Simulation summary

HSE06 gives tetragonal BaMg$_{2}$Sb$_{2}$ [I4/mmm] (remark: doubtful: it includes the strain energy of another functional's geometry) a heat of formation of -0.88 eV atom⁻¹. r²SCAN gives Sn in place of Si at the interface of MoSi2(001) on Si(110) (1.59×10¹⁴ per cm²) (remark: an idealized interface; this method failed its lab check) an electron Schottky barrier height shift, doped minus undoped of -0.07 eV. r2SCAN+rVV10 gives LiPbAcTe3 [P21/m] a heat of formation of -1.21 eV atom⁻¹. r²SCAN gives LaPtAl11 [C2/m] a theoretical E$_{g}$ (with SOC) of 0.00 eV. r2SCAN+rVV10 gives In3SbTe2 [I4/mmm] an imaginary part of the interband dielectric function at 3 eV of 16 and an imaginary part of the interband dielectric function at 5 eV of 5.9. r²SCAN gives tetragonal PuS$_{2}$ [P4/nmm] a largest magnetic moment from the spin density integrated over an atomic sphere of 4.67 μB. HSE06 gives Ca3(BO3)P [P63/mmc] (temperature: 300) a lattice thermal conductivity (LTC) along the highest-LTC direction, HSE06-BTE, 300 K of 3.39 W/(m·K), a Tr(κ$_{L}$)/3 of the isotope-pure crystal at room temperature from the phonon Boltzmann equation with HSE06 of 3.09 W/(m·K), a 4-phonon scattering normalised by total scattering for heat-transporting modes at room temperature (phonon Boltzmann equation, HSE06 hybrid DFT) of 11.8 %, a cutoff MFP giving half of the total lattice thermal conductivity at room temperature by the BTE with the HSE06 hybrid functional of 14.1 nm, a 300 K lattice thermal conductivity (LTC) along a from the Peierls–Boltzmann equation using HSE06 of 2.87 W/(m·K) and a HSE06 phonon thermal conductivity in the b direction at room temperature from Boltzmann transport theory of 2.87 W/(m·K). r²SCAN predicts that ZnRhF6 [P-31c] has an energy above the convex hull of 6 meV per atom, an E$_{coh}$ per atom of 3.56 eV atom⁻¹ and a crystal density of 4.87 g/cc.